MACE-MPA-0 (machine-learned potential) predicts that GaAlN2 (R-3m) has a cell volume V (hexagonal axes) of 109.2 Å³, a number of atoms in the cell of 12 and a volume per atom of 9.101 Å³. PBEsol predicts that Nb$_4$Zn$_3$ (P6/mmm, hexagonal) has a conventional cell volume of 110.0 Å³ and a number of atoms in the cell of 7. r2SCAN gives L10 TiIr a volume of the unit cell of 29.73 Å³ and a number of atoms in the cell of 2. r2SCAN gives FePd3 (Pmmn) a unit cell volume of 115.0 Å³ and a number of formula units Z of 2. PBEsol gives α-MoB$_2$ a volume of the unit cell (3 atoms) of 25.92 Å³ and a volume per atom of 8.640 Å³. PBEsol predicts that Co$_4$MnNi$_3$B$_4$ (Amm2, orthorhombic) has a cell volume (24 atoms) of 204.7 Å³ and a volume per atom of 8.529 Å³. PBEsol predicts that CaCdZn$_2$Se$_4$ (Pmm2, orthorhombic) has a conventional cell volume (8 atoms) of 211.2 Å³. r²SCAN+rVV10 gives WSeBr4 (P-1) a unit cell volume (Z = 2) of 353.8 Å³. r2SCAN gives La$_7$Ti$_8$Sb$_8$O$_{45}$(BO$_3$) (P3, trigonal) a cell volume (72 atoms) of 979.9 Å³ and a volume per atom of 13.61 Å³. r²SCAN+rVV10 predicts that AgSeS$_5$ (P$\bar{1}$, triclinic) has a volume of the conventional unit cell (Z = 2) of 360.1 Å³. PET-OMat-S (machine-learned potential) predicts that La4PtNi3 (Pmm2) has a unit-cell volume of 188.1 Å³ and a number of formula units Z of 1. PBEsol predicts that Bi2RuScO6 (R3) has a unit cell volume (hexagonal axes) of 381.5 Å³ and a number of formula units Z of 3.